orthorhombic TlYbI₃ (Cmcm, orthorhombic)
functional: r²SCAN+rVV10
Tl-site Vzz: 5.32 ×10²¹ V/m²
electric field gradient asymmetry η at the thallium nucleus: 0.05

hexagonal SrCaPt₈B₂ (P6/mmm, hexagonal)
functional: r²SCAN
Sr-site Vzz: 8.51 ×10²¹ V/m²
electric field gradient asymmetry η at the strontium nucleus: 0.00
magnitude of e²qQ/h at the Sr site: 62.7 MHz
highest-frequency Sr NQR line: 10.5 MHz
Ca-site Vzz: 2.22 ×10²¹ V/m²
electric field gradient asymmetry η at the calcium nucleus: 0.00

tetragonal RaLa₂Mn₂O₇ (I4/mmm, tetragonal)
functional: r²SCAN+U
Ra-site Vzz: 19.8 ×10²¹ V/m²
electric field gradient asymmetry η at the radium nucleus: 0.00
La-site Vzz: -15.5 ×10²¹ V/m²
electric field gradient asymmetry η at the lanthanum nucleus: 0.00
magnitude of e²qQ/h at the La site: 77.4 MHz
highest-frequency La NQR line: 16.6 MHz

orthorhombic MnPd₃In₂ (Cmmm, orthorhombic)
functional: r²SCAN
Mn-site Vzz: -0.65 ×10²¹ V/m²
electric field gradient asymmetry η at the manganese nucleus: 0.40
magnitude of e²qQ/h at the Mn site: 5.18 MHz
highest-frequency Mn NQR line: 1.51 MHz

monoclinic Hf₂Fe₂Si₂C (C2/m, monoclinic)
functional: r²SCAN
Si-site Vzz: 3.25 ×10²¹ V/m²
electric field gradient asymmetry η at the silicon nucleus: 0.52
C-site Vzz: -2.93 ×10²¹ V/m²
electric field gradient asymmetry η at the carbon nucleus: 0.31

monoclinic Ba₄IrSn (C2/c, monoclinic)
functional: r²SCAN
Sn-site Vzz: 11.7 ×10²¹ V/m²
electric field gradient asymmetry η at the tin nucleus: 0.37

YMnGaO5 (Pbam)
functional: r²SCAN+U
Y-site Vzz: 4.39 ×10²¹ V/m²
electric field gradient asymmetry η at the yttrium nucleus: 0.96
Mn-site Vzz: -2.25 ×10²¹ V/m²
electric field gradient asymmetry η at the manganese nucleus: 0.81
magnitude of e²qQ/h at the Mn site: 18.0 MHz
highest-frequency Mn NQR line: 4.90 MHz

tetragonal ScTiZnAl (I4̄m2, tetragonal)
functional: r²SCAN
Sc-site Vzz: 1.47 ×10²¹ V/m²
electric field gradient asymmetry η at the scandium nucleus: 0.00
magnitude of e²qQ/h at the Sc site: 7.82 MHz
highest-frequency Sc NQR line: 1.68 MHz
Ti-site Vzz: 1.82 ×10²¹ V/m²
electric field gradient asymmetry η at the titanium nucleus: 0.00

monoclinic ZrTi₂NiPd₃As₄ (Pm, monoclinic)
functional: r²SCAN
Zr-site Vzz: -4.14 ×10²¹ V/m²
electric field gradient asymmetry η at the zirconium nucleus: 0.99
magnitude of e²qQ/h at the Zr site: 17.6 MHz
highest-frequency Zr NQR line: 4.67 MHz
Ni-site Vzz: 0.97 ×10²¹ V/m²
electric field gradient asymmetry η at the nickel nucleus: 0.21

triclinic Cs₃NbF₆ (P1̄, triclinic)
functional: r²SCAN
Nb-site Vzz: -11.7 ×10²¹ V/m²
electric field gradient asymmetry η at the niobium nucleus: 0.15
magnitude of e²qQ/h at the Nb site: 90.2 MHz
highest-frequency Nb NQR line: 15.0 MHz

tetragonal La₂NiPdC (P4/mmm, tetragonal)
functional: r²SCAN
La-site Vzz: -30.1 ×10²¹ V/m²
electric field gradient asymmetry η at the lanthanum nucleus: 0.22
magnitude of e²qQ/h at the La site: 150 MHz
highest-frequency La NQR line: 32.0 MHz
Ni-site Vzz: -6.39 ×10²¹ V/m²
electric field gradient asymmetry η at the nickel nucleus: 0.00

Zr2CoRh (Pmc21)
functional: r²SCAN
Co-site Vzz: 2.37 ×10²¹ V/m²
electric field gradient asymmetry η at the cobalt nucleus: 0.55
magnitude of e²qQ/h at the Co site: 24.1 MHz
highest-frequency Co NQR line: 5.00 MHz
Rh-site Vzz: -7.17 ×10²¹ V/m²
electric field gradient asymmetry η at the rhodium nucleus: 0.36

trigonal Hf₂ZrRh₃ (P3̄m1, trigonal)
functional: r²SCAN
Hf-site Vzz: 4.78 ×10²¹ V/m²
electric field gradient asymmetry η at the hafnium nucleus: 0.00
magnitude of e²qQ/h at the Hf site: 389 MHz
highest-frequency Hf NQR line: 83.4 MHz
Zr-site Vzz: -3.07 ×10²¹ V/m²
electric field gradient asymmetry η at the zirconium nucleus: 0.00

CaYPdPt (Amm2)
functional: r²SCAN
Ca-site Vzz: -0.88 ×10²¹ V/m²
electric field gradient asymmetry η at the calcium nucleus: 0.36
magnitude of e²qQ/h at the Ca site: 0.871 MHz
highest-frequency Ca NQR line: 0.184 MHz
Y-site Vzz: 3.79 ×10²¹ V/m²
electric field gradient asymmetry η at the yttrium nucleus: 0.62

tetragonal RbTl(HF₂)₂ (I422, tetragonal)
functional: r²SCAN
Rb-site Vzz: -1.47 ×10²¹ V/m²
electric field gradient asymmetry η at the rubidium nucleus: 0.00
magnitude of e²qQ/h at the Rb site: 4.76 MHz
highest-frequency Rb NQR line: 2.38 MHz
Tl-site Vzz: -2.16 ×10²¹ V/m²
electric field gradient asymmetry η at the thallium nucleus: 0.00

LaAu2(SO4)4 (C2/m)
functional: r²SCAN
La-site Vzz: 1.51 ×10²¹ V/m²
electric field gradient asymmetry η at the lanthanum nucleus: 0.77
magnitude of e²qQ/h at the La site: 7.54 MHz
highest-frequency La NQR line: 1.51 MHz
S-site Vzz: 2.91 ×10²¹ V/m²
electric field gradient asymmetry η at the sulfur nucleus: 0.43

hexagonal Mn₃InSb₅ (P6/mmm, hexagonal)
functional: r²SCAN
Mn-site Vzz: -5.66 ×10²¹ V/m²
electric field gradient asymmetry η at the manganese nucleus: 0.33
magnitude of e²qQ/h at the Mn site: 45.1 MHz
highest-frequency Mn NQR line: 13.3 MHz
In-site Vzz: -2.74 ×10²¹ V/m²
electric field gradient asymmetry η at the indium nucleus: 0.00

Ca2UHfN4 (P2/m)
functional: r²SCAN
Hf-site Vzz: -12.8 ×10²¹ V/m²
electric field gradient asymmetry η at the hafnium nucleus: 0.81
magnitude of e²qQ/h at the Hf site: 1043 MHz
highest-frequency Hf NQR line: 208 MHz

FrCuO2 (Cmcm)
functional: r²SCAN
Fr-site Vzz: 16.8 ×10²¹ V/m²
electric field gradient asymmetry η at the francium nucleus: 0.82
Cu-site Vzz: -9.98 ×10²¹ V/m²
electric field gradient asymmetry η at the copper nucleus: 0.23
magnitude of e²qQ/h at the Cu site: 53.1 MHz
highest-frequency Cu NQR line: 26.8 MHz

orthorhombic Pd₃Pt₃In₂ (Pmmm, orthorhombic)
functional: r²SCAN
In-site Vzz: -1.08 ×10²¹ V/m²
electric field gradient asymmetry η at the indium nucleus: 0.95
magnitude of e²qQ/h at the In site: 20.1 MHz
highest-frequency In NQR line: 3.09 MHz

NaLiCrCl6 (P312)
functional: r²SCAN+U
Na-site Vzz: -0.09 ×10²¹ V/m²
electric field gradient asymmetry η at the sodium nucleus: 0.00
magnitude of e²qQ/h at the Na site: 0.221 MHz
highest-frequency Na NQR line: 0.111 MHz
Li-site Vzz: 0.01 ×10²¹ V/m²
Cr-site Vzz: 2.00 ×10²¹ V/m²

LaRhCuAl5 (Imm2)
functional: r²SCAN
La-site Vzz: 12.9 ×10²¹ V/m²
electric field gradient asymmetry η at the lanthanum nucleus: 0.05
magnitude of e²qQ/h at the La site: 64.2 MHz
highest-frequency La NQR line: 13.8 MHz
Rh-site Vzz: 1.18 ×10²¹ V/m²
electric field gradient asymmetry η at the rhodium nucleus: 0.69

monoclinic CsBeSbTe₃ (P2₁/m, monoclinic)
functional: r²SCAN+rVV10
Cs-site Vzz: -5.64 ×10²¹ V/m²
electric field gradient asymmetry η at the cesium nucleus: 0.92
magnitude of e²qQ/h at the Cs site: 0.468 MHz
highest-frequency Cs NQR line: 0.091 MHz
Be-site Vzz: -0.103 ×10²¹ V/m²
electric field gradient asymmetry η at the beryllium nucleus: 0.39

Fr4KCl5 (Immm)
functional: r²SCAN+rVV10
K-site Vzz: -1.43 ×10²¹ V/m²
electric field gradient asymmetry η at the potassium nucleus: 0.84
magnitude of e²qQ/h at the K site: 2.08 MHz
highest-frequency K NQR line: 1.15 MHz